Simulation summary

Calculations on RbMnGeBr5 in C2/c, #15 with r2SCAN+U+rVV10 yield an energy above the convex hull of 74 meV atom⁻¹ and a D_calc of 3.79 g cm⁻³. Calculations on K2NiF6 in Fm-3m with r2SCAN+U yield an energy above the convex hull of 0.0 meV atom⁻¹ and a D_calc of 3.21 g cm⁻³.